Simulation summary

1. cubic zinc cobaltite (ZnCo2O4) (Fd-3m), temperature: 300: Boltzmann equation in PET-MAD, on a structure that the potential relaxed and DFT didn't MLIP-BTE ⟨κ_lat⟩ at 300 K 54.50 W/m·K, κph at 300 K along the most thermally conductive direction, from the BTE using a machine learning potential (MLP) 54.50 W/m·K, lowest directional lattice thermal conductivity at 300 K from the Boltzmann transport equation with a machine-learning interatomic potential 54.50 W/m·K, ratio of largest to smallest principal lattice thermal conductivity at 300 K from the phonon Boltzmann equation with a machine-learnt potential 1.00, orientation-averaged phonon thermal conductivity at 300 K excluding phonon-isotope scattering (BTE with MLIP force constants) 56.65 W/m·K, mean ratio of phonon linewidth to phonon frequency at 300 K from the Boltzmann equation with MLIP force constants 0.34 %
2. rhombohedral IInPbSe (R3m), temperature: 300: Boltzmann equation in PET-MAD, on a structure that the potential relaxed and DFT didn't MLIP-BTE ⟨κ_lat⟩ at 300 K 0.71 W/m·K, κph at 300 K along the most thermally conductive direction, from the BTE using a machine learning potential (MLP) 0.76 W/m·K, lowest directional lattice thermal conductivity at 300 K from the Boltzmann transport equation with a machine-learning interatomic potential 0.61 W/m·K, ratio of largest to smallest principal lattice thermal conductivity at 300 K from the phonon Boltzmann equation with a machine-learnt potential 1.24, orientation-averaged phonon thermal conductivity at 300 K excluding phonon-isotope scattering (BTE with MLIP force constants) 0.71 W/m·K, mean ratio of phonon linewidth to phonon frequency at 300 K from the Boltzmann equation with MLIP force constants 7.80 %
3. orthorhombic Ag2HgSiTe4 (Pmn21), temperature: 300: Boltzmann equation in PET-MAD, on a structure that the potential relaxed and DFT didn't MLIP-BTE ⟨κ_lat⟩ at 300 K 0.67 W/m·K, κph at 300 K along the most thermally conductive direction, from the BTE using a machine learning potential (MLP) 0.76 W/m·K, lowest directional lattice thermal conductivity at 300 K from the Boltzmann transport equation with a machine-learning interatomic potential 0.56 W/m·K, ratio of largest to smallest principal lattice thermal conductivity at 300 K from the phonon Boltzmann equation with a machine-learnt potential 1.36, orientation-averaged phonon thermal conductivity at 300 K excluding phonon-isotope scattering (BTE with MLIP force constants) 0.68 W/m·K, mean ratio of phonon linewidth to phonon frequency at 300 K from the Boltzmann equation with MLIP force constants 5.80 %
4. RbK2InAs2 (Ibam), temperature: 300: Boltzmann equation in PET-MAD, on a structure that the potential relaxed and DFT didn't MLIP-BTE ⟨κ_lat⟩ at 300 K 0.52 W/m·K, κph at 300 K along the most thermally conductive direction, from the BTE using a machine learning potential (MLP) 0.59 W/m·K, lowest directional lattice thermal conductivity at 300 K from the Boltzmann transport equation with a machine-learning interatomic potential 0.40 W/m·K, ratio of largest to smallest principal lattice thermal conductivity at 300 K from the phonon Boltzmann equation with a machine-learnt potential 1.46, orientation-averaged phonon thermal conductivity at 300 K excluding phonon-isotope scattering (BTE with MLIP force constants) 0.52 W/m·K, mean ratio of phonon linewidth to phonon frequency at 300 K from the Boltzmann equation with MLIP force constants 6.40 %